Simulation summary

| formula | symmetry | system | functional | remark | result |
|---|---|---|---|---|---|
| hexagonal Sc5Si3(0001)/tetragonal WSi2(110) interface | - | - | r2SCAN+rVV10 | - | work of separation 2.96 J/m²; shortest distance across 2.56 Å; contact potential -0.0921 eV |
| Zr2CaS4 | Cmcm, #63 | - | r2SCAN | - | volume 21 Å³ per atom |
| F-43m BP(110) on R3c ZnSnO3(11-20) | - | - | r2SCAN+rVV10 with HSE06 band edges | - | valence offset (film less substrate) 2.73 eV; conduction offset (film less substrate) 1.54 eV |
| Mg6Hf9N16 | P-42m | (001) surface | r2SCAN | - | surface energy 1.4 J/m² |
| Rh3Sc2Si | P6_3/mmc, #194 | - | r2SCAN | - | interband ε2 (3 eV) 15; interband ε2 (5 eV) 7.0 |
| TlV3O6(SeO3)2 | P63 | - | r2SCAN | - | field gradient Vzz (Tl) 4.32 ×10²¹ V/m²; field gradient's asymmetry (Tl) 0.00; field gradient Vzz (V) -5.70 ×10²¹ V/m²; field gradient's asymmetry (V) 0.67; quadrupole coupling size (V) 7.17 MHz; highest NQR line (V) 1.46 MHz |
| Al2CaO4-II | - | substitutional Mg on the Al site, crystallographic site 4e, x/a = 0.3, y/b = 0.1, z/c = 0.89 | r2SCAN with HSE06 band edges | - | unpaired electrons (charge +1) 0.00; unpaired electrons (charge 0) 1; unpaired electrons (charge -1) 0.00 |
| MoScF6 | Fm-3m, #225 | - | r2SCAN+U | - | field gradient's asymmetry (F) 0.00 |
| Pd4Ni5Co2 | C2/m, #12 | - | r2SCAN | - | field gradient Vzz (Co) 3.31 ×10²¹ V/m²; field gradient's asymmetry (Co) 0.42; quadrupole coupling size (Co) 33.6 MHz; highest NQR line (Co) 7.06 MHz |
| C15H12F2O2 | P-1 | - | r2SCAN+rVV10 | - | nearest neighbours (C–H) 1.08 Å; nearest neighbours (C–O) 1.23 Å; nearest neighbours (C–F) 1.34 Å; nearest neighbours (C–C) 1.38 Å |
| SnPdF6 | R-3, #148 | - | HSE06 | - | electronic permittivity 2.42; refractive index 1.56; birefringence 0.033; reflectance below the gap 0.047; electronic polarisability 8.67 Å³ per formula unit |
| I4/mcm W5Si3(100) on Pnma Sr3GeO(010) | - | - | r2SCAN+rVV10 | this method failed a lab check: work of separation | work of separation 1.67 J/m² |
| Ag3CrF8 | C222 | - | r2SCAN+U | - | field gradient Vzz (Cr) 1.35 ×10²¹ V/m²; field gradient's asymmetry (Cr) 0.39; quadrupole coupling size (Cr) 4.89 MHz; highest NQR line (Cr) 2.51 MHz |
| SrMgO2 | P4/nmm | on the lattice of BaMgO2 | r2SCAN | - | lowest optical phonon at the zone centre (negative if imaginary) 45.92 cm⁻¹; mean electronic relative permittivity 3.373; long-wavelength refractive index (mean over directions) 1.837; birefringence (extraordinary less ordinary index) 0.052 |
| ScPt0.75Co0.25Si | Pnma, #62 | disordered solid solution | r2SCAN | - | volume 16 Å³ per atom |
| LiNa2Sb | P6_3/mmc, #194 | - | r2SCAN+rVV10 | - | elastic constant (C11) 57.6 GPa; elastic constant (C12) 11.8 GPa; elastic constant (C13) 7.5 GPa; elastic constant (C33) 53.7 GPa; elastic constant (C44) 14.6 GPa |
| Cu3V | P6_3/mmc, #194 | - | OFR2 | not the ground state | net magnetic moment 0.5 μB per atom |
| Na2ScSbSe4 | P2/m | - | LDA | doubtful: it includes the strain energy of another functional's geometry | formation energy -1.1 eV per atom |
| Ta3Te4 | C2/m, #12 | - | r2SCAN | - | plasma frequency 2.22 eV; rms Fermi velocity 3.14 ×10⁵ m/s; resistivity times mean free path 33.2 ×10⁻¹⁶ Ω m²; lowest plasma frequency 1.83 eV; highest plasma frequency 2.58 eV; resistivity times mean free path along best axis 25.6 ×10⁻¹⁶ Ω m² |
| SnYb2 | P6_3/mmc, #194 | - | r2SCAN | - | interband ε2 (3 eV) 11; interband ε2 (5 eV) 7.1 |
| GaLi3SiO5 | Pna2_1, #33 | - | r2SCAN | - | bulk over shear modulus 1.70; longitudinal sound speed 6.98 km/s; transverse sound speed 4.01 km/s; mean sound speed 4.45 km/s; Debye temperature 613 K; minimum lattice thermal conductivity 1.8 W/(m K) |
| CoY2Ge3 | Cm, #8 | - | PBEsol | - | lowest optical phonon at the zone centre (negative if imaginary) 93.49 cm⁻¹; electron-phonon coupling constant λ 0.539; electrons' mean free path at 300 K 2.937 nm |
| AlCu4Ti | Cmmm, #65 | - | PBEsol | - | lowest optical phonon at the zone centre (negative if imaginary) 22.10 cm⁻¹; electron-phonon coupling constant λ 0.190; electrons' mean free path at 300 K 11.33 nm |
| TiZn6O8 | Fm-3m, #225 | - | r2SCAN | - | volume 10 Å³ per atom |